Simulation summary

monoclinic Cs2RbTaS4 (P21/c)
functional: HSE06
total magnetic moment: 0.00 μB/formula unit

V6Au3C4 (P-31m)
functional: r2SCAN
total magnetic moment: 0.00 μB/formula unit

orthorhombic WAlGe (Fdd2)
functional: r2SCAN
total magnetic moment per formula unit: 0.00 μB

hexagonal Ti2NiAl3 (P63/mmc)
functional: PBE
total spin moment: 0.00 μB per formula unit

trigonal BaMgFe4O8 (P-31m)
functional: HSE06
total magnetization: 0.00 μB per formula unit

rhombohedral Pd3Tl2S2 (R-3m)
functional: r2SCAN+rVV10
total spin moment: 0.00 μB per formula unit

beta-MnSe
functional: r2SCAN
total magnetic moment per formula unit: 0.00 μB

tetragonal Mn3Ta2O8 (I41/a)
functional: PBE+D3
remark: D3 may have made this false; in its own antiferromagnetic order
magnetic moment: 0.00 μB/formula unit

Th3Ni3Ge4 (I-43d)
functional: r2SCAN
magnetic moment per formula unit: 0.00 μB

tetragonal GaIrTeO6 (P42nm)
functional: HSE06
total spin moment per formula unit: 0.00 μB

tetragonal Ta5MoAu2 (P-4m2)
functional: r2SCAN+rVV10
total magnetic moment: 0.00 μB per formula unit

monoclinic Hg2NbCl7 (Cc)
functional: r2SCAN+rVV10
total magnetization: 0.00 μB per formula unit